DFT results

Within N12, HfZrCoSi2 (space group I-4m2) is found to have a unit cell volume of 160.8 Å³ and a number of atoms in the cell of 10.
Within r2SCAN+U, CoP₃O₉ (space group P-1) is found to have a cell volume of 314.3 Å³ and a number of atoms in the cell of 26.
Within PBE, Ba₂SrTi₃O₉ (space group P3m1) is found to have a conventional cell volume (15 atoms) of 196.8 Å³.
Ca₄LaRu₂ICl (space group I4/mcm) was studied in PBEsol, where its unit cell volume (36 atoms) equals 945.0 Å³.
Zn₃In₂ (space group R-3m) was studied in PBEsol, where its volume of the unit cell (hexagonal axes, 15 atoms) equals 299.5 Å³ and its volume per atom equals 19.97 Å³.
PtAl₆Si₂ (space group P-62m) was studied in MACE-MPA-0 (machine-learned potential), where its conventional cell volume (9 atoms) equals 147.1 Å³.
Within r2SCAN+U+rVV10, Mn₁₃Ge₂I₂₄ (space group P-1) is found to have a cell volume (39 atoms) of 1329 Å³.
Sr₃Ca₂SnS₆ (space group C2/m) was studied in r2SCAN, where its unit cell volume equals 616.8 Å³, its number of formula units Z equals 2 and its volume per atom equals 25.70 Å³.
scheelite-type CsTcO₄ (space group I4₁/a) was studied in PBEsol, where its conventional cell volume (Z = 4) equals 503.3 Å³.
PdNi₆Au₂In₃ (space group P3m1) was studied in MACE-MPA-0 (machine-learned potential), where its volume of the unit cell (12 atoms) equals 179.4 Å³ and its volume per atom equals 14.95 Å³.
Within PBEsol, Hf₃TiO₈ (space group P-43m) is found to have a unit cell volume of 126.1 Å³, a number of formula units Z of 1 and a volume per atom of 10.51 Å³.
Within SevenNet-0 (machine-learned potential), rutile-type ZrO2 (space group P42/mnm) is found to have a cell volume V of 80.10 Å³, a number of atoms in the cell of 6 and a volume per atom of 13.35 Å³.
TaVPd (space group P4mm) was studied in PBEsol, where its conventional cell volume (Z = 2) equals 90.57 Å³ and its volume per atom equals 15.09 Å³.
Within PBEsol, ZrSiO4 (space group P-4m2) is found to have a conventional cell volume (Z = 1) of 59.92 Å³.
Sb3GaSe4Te2 (space group Cm) was studied in r2SCAN+D4, where its unit cell volume (Z = 2) equals 565.6 Å³.
Within PET-OMAD-S (machine-learned potential), ZrTaC₂ (space group P4/mmm) is found to have a conventional cell volume (Z = 1) of 46.82 Å³.
LiSiGeAs₃ (space group Cc) was studied in r2SCAN, where its unit cell volume equals 533.7 Å³, its number of atoms in the cell equals 24 and its volume per atom equals 22.24 Å³.
Sc₂CuAu (space group P4/mmm) was studied in r2SCAN, where its cell volume equals 73.08 Å³, its number of formula units Z equals 1 and its volume per atom equals 18.27 Å³.
ScInGe (space group F-43m) was studied in PET-MAD-S 1.6 (machine-learned potential), where its cell volume V equals 291.1 Å³, its number of formula units Z equals 4 and its volume per atom equals 24.26 Å³.
GaSb₂BAs₄ (space group P3m1) was studied in r2SCAN, where its unit-cell volume (Z = 1) equals 203.2 Å³.
Within r2SCAN, AcPd₃Au₂ (space group P6/mmm) is found to have a cell volume (6 atoms) of 120.5 Å³ and a volume per atom of 20.08 Å³.
BeAlSiO₄F (space group Cc) was studied in r2SCAN, where its unit cell volume equals 290.6 Å³ and its number of atoms in the cell equals 32.
Within r2SCAN+rVV10, CdIn₂Po₄ (space group I-4) is found to have a unit-cell volume of 529.3 Å³, a number of atoms in the cell of 14 and a volume per atom of 37.81 Å³.
Within HSE06, Ta₂WAl (space group P4/mmm) is found to have a cell volume (Z = 1) of 67.03 Å³.
Within SCAN, C (space group Fd-3m) is found to have a volume of the unit cell (8 atoms) of 44.69 Å³.
Within r2SCAN, Cu4B4TeSe7 (space group P1) is found to have a cell volume V of 280.6 Å³ and a number of formula units Z of 1.
Ba₂ScO₃Cl (space group P4/nmm) was studied in MACE-MPA-0 (machine-learned potential), where its cell volume equals 274.3 Å³, its number of atoms in the cell equals 14 and its volume per atom equals 19.59 Å³.
Within r2SCAN+D3(BJ), ScTiAl₆ (space group P-6m2) is found to have a unit-cell volume (8 atoms) of 128.2 Å³.
Within HSE06+D3, PF3 (space group Cm) is found to have a unit cell volume of 145.0 Å³, a number of formula units Z of 2 and a volume per atom of 18.12 Å³.
In2NP (space group P-4m2) was studied in vdW-DF-C09, where its unit cell volume equals 82.33 Å³, its number of atoms in the cell equals 4 and its volume per atom equals 20.58 Å³.
Within r2SCAN, ordered Mg₀.₇₅Cd₁.₂₅Si (space group P-43m) is found to have a volume of the unit cell (12 atoms) of 257.3 Å³.
Within PET-MAD-S 1.6 (machine-learned potential), Rb₄HCl₃ (space group P4/mmm) is found to have a conventional cell volume of 278.0 Å³, a number of atoms in the cell of 8 and a volume per atom of 34.75 Å³.